Simulation summary

olivine-type Ca₂SiSe₄, interstitial Ca; r2SCAN+rVV10 with HSE06 band edges (remark: further charges may be stable); luminescence band width at 300 K for capture of a hole by the defect with charge 0 0.49 eV
Sr2InTaO6 (space group C2/m), Ta on In's site; r2SCAN with HSE06 band edges; luminescence band width at 300 K for capture of a hole by the defect with charge +1 0.67 eV
triclinic Nb₂Se₉ (space group P1̄, #2), F replacing Se, 2i position, fractional coordinates 0.23, 0.43, 0.09; r2SCAN+rVV10 with HSE06 band edges (remark: further charges may be stable); emission linewidth at 300 K for electron capture by the 0 charge state 0.26 eV
HZO (space group P1̄, #2), O vacancy defect, 2i position, fractional coordinates 0.43, 0.17, 0.34; r2SCAN with HSE06 band edges (remark: further charges may be stable); luminescence band width at 300 K for capture of a hole by the defect with charge +1 0.64 eV
cubic hafnium oxysulfide (space group P2₁3, #198), S vacancy defect; r2SCAN with HSE06 band edges (remark: further charges may be stable); luminescence band width at 300 K for capture of a hole by the defect with charge +1 0.53 eV
monoclinic Li₅NbO₅ (space group C2/m, #12), Li vacancy defect, Wyckoff site 2a, x = 0, y = 0, z = 0; r2SCAN with HSE06 band edges; emission linewidth at 300 K for electron capture by the 0 charge state 0.76 eV
cubic Ni₂Sc₂O₇ (space group Fd3̄m, #227), Ni vacancy defect; r2SCAN with HSE06 band edges; luminescence band width at 300 K for capture of a hole by the defect with charge 0 0.31 eV